Calculated properties

According to r2SCAN+rVV10, the C3H5LiO4 (11-2) surface (P21/c, No. 14) (top layer H (out of Li2H5CO), then Li2H4CO (out of Li2H5CO) and HO3) has an occupied surface-state level above the bulk VBM of 0.65 eV, an E_CBM − E_SS (lowest unoccupied surface state) of 0.23 eV and a mean tensile surface stress (τ_11 + τ_22)/2 of 0.0 N/m.